DFT-r2SCAN gives Al1 Mg14 Sb1 in P-6m2, hexagonal a formation energy relative to the convex hull of 59 meV/atom, an energy of cohesion of 1.90 eV atom⁻¹, a N(EF) of 0.34 per eV per atom, a γ_bare of 13.0 mJ/(mol K²), a density of 2.30 g cm⁻³ and a SOC-corrected formation energy of -0.024 eV atom⁻¹.

DFT-r2SCAN predicts that Fe1 Ga3 La2 in P63/mmc, hexagonal has a formation energy relative to the convex hull of 172 meV/atom, an energy of cohesion of 3.98 eV atom⁻¹, a N(EF) of 0.44 per eV per atom, a γ_bare of 6.18 mJ/(mol K²) and a density of 7.17 g cm⁻³.

DFT-r2SCAN predicts that NiAs-type FeSb has a formation energy relative to the convex hull of 90 meV/atom, an energy of cohesion of 3.52 eV atom⁻¹, a N(EF) of 0.51 per eV per atom, a γ_bare of 2.42 mJ/(mol K²), a density of 7.99 g cm⁻³ and a SOC-corrected formation energy of 0.092 eV atom⁻¹. Experiment gives it a density of 8.05 g/cm³ (hexagonal, X-ray diffraction) and a formation enthalpy of -10 kJ/mol.

r2SCAN+rVV10, harmonic, at constant volume gives In4SbTe3 in I4/mmm a constant-volume heat capacity at 298 K (r2SCAN, harmonic approximation) of 196.8 J/(mol K).

DFT-r2SCAN predicts that Ba2 O6 Sc1 V1 in Fm-3m, cubic has a vib. entropy (50 K) of 17 J/(mol K), a vib. entropy (100 K) of 61 J/(mol K), a vib. entropy (200 K) of 152 J/(mol K), a vib. entropy (298 K) of 227 J/(mol K), a vib. entropy (600 K) of 383 J/(mol K) and a vib. entropy (1000 K) of 506 J/(mol K).

DFT-r2SCAN predicts that B2 Mg1 Ni3 in P6422, hexagonal has a vib. entropy (50 K) of 3.6 J/(mol K), a vib. entropy (100 K) of 23.4 J/(mol K), a vib. entropy (200 K) of 73.2 J/(mol K), a vib. entropy (298 K) of 116.4 J/(mol K), a vib. entropy (600 K) of 208.2 J/(mol K) and a vib. entropy (1000 K) of 281.4 J/(mol K).

DFT-r2SCAN predicts that Al6 Pt1 Rh5 in Cmmm, orthorhombic has a formation energy relative to the convex hull of 32 meV/atom, an energy of cohesion of 5.66 eV atom⁻¹, a N(EF) of 0.29 per eV per atom, a γ_bare of 8.3 mJ/(mol K²), a density of 8.99 g cm⁻³ and a SOC-corrected formation energy of -1.117 eV atom⁻¹.

DFT-r2SCAN gives Cu1 In3 La6 in Pnnm, orthorhombic a formation energy relative to the convex hull of 74 meV/atom, an energy of cohesion of 3.86 eV atom⁻¹, a N(EF) of 0.60 per eV per atom, a γ_bare of 14.2 mJ/(mol K²) and a density of 6.52 g cm⁻³.

DFT-r2SCAN gives Al3 La2 Li1 in R-3m, rhombohedral a formation energy relative to the convex hull of 8 meV/atom, an energy of cohesion of 3.79 eV atom⁻¹, a N(EF) of 0.50 per eV per atom, a γ_bare of 7.08 mJ/(mol K²) and a density of 4.46 g cm⁻³.

r2SCAN+rVV10 predicts that ordered GaSb0.25As0.75 in P-43m, cubic has a V(300 K) of 24.11 A^3/atom, a crystal density (300 K) of 5.38 g cm⁻³, a static bulk modulus of 69 GPa, a volumetric elastic modulus at 0 K of 68 GPa, a volumetric elastic modulus at 300 K of 67 GPa and an isobaric heat capacity at 300 K of 47.0 J/(mol K).

DFT-r2SCAN gives B4 Ca2 Rh3 Ru2 in Fmmm, orthorhombic a formation energy relative to the convex hull of 9 meV/atom, an energy of cohesion of 5.84 eV atom⁻¹, a N(EF) of 0.48 per eV per atom, a γ_bare of 12.4 mJ/(mol K²) and a density of 6.97 g cm⁻³.

PBEsol+DMFT gives Co1 Cr5 in Cmmm, orthorhombic (remark: not the ground state) a Sommerfeld coefficient γ of 46.260 mJ/(mol K²).

PBEsol+DMFT gives In5 Ti2 in P4/mbm, tetragonal a Sommerfeld coefficient γ of 15.316 mJ/(mol K²).

DFT-r2SCAN predicts that Ag1 Ga1 Se2 in P42/m, tetragonal has an entropy at 298.15 K of 170.92 J/(mol K). Experiment gives Ag1 Ga1 Se2 (I-42d) a standard entropy of 159.6 J/(mol K) (298 K, EMF).

DFT-r2SCAN gives LaIn in P4/mmm a formation energy relative to the convex hull of 21 meV/atom, an energy of cohesion of 3.80 eV atom⁻¹, a N(EF) of 0.61 per eV per atom, a γ_bare of 2.86 mJ/(mol K²) and a density of 6.87 g cm⁻³.

DFT-r2SCAN predicts that Ca6AuZn5 in Cmmm has a formation energy relative to the convex hull of 45 meV/atom, an energy of cohesion of 2.26 eV atom⁻¹, a N(EF) of 0.60 per eV per atom, a γ_bare of 16.9 mJ/(mol K²), a density of 4.37 g cm⁻³ and a SOC-corrected formation energy of -0.326 eV atom⁻¹.